Calculated properties

| formula | symmetry | system | functional | remark | S adsorption energy (RPBE) [eV] |
|---|---|---|---|---|---|
| IrPd2Sb3 | Pnma | slab: large | RPBE | +0.00 eV on another face | -0.26 |